Simulation summary

formula & symmetry & method & remark & DD-r²SCANH direct–fundamental gap difference E$_{g}$,dir − E$_{g}$ [eV] \\
\hline
AlF3 & P6322 & DD-r2SCANH & - & 0.01 \\
rhombohedral KDyTe2 & R-3m & DD-r2SCANH & 4f levels left out & 1.05 \\
LiPa3O8 & I4/mmm & DD-r2SCANH with spin-orbit coupling & - & 0.00 \\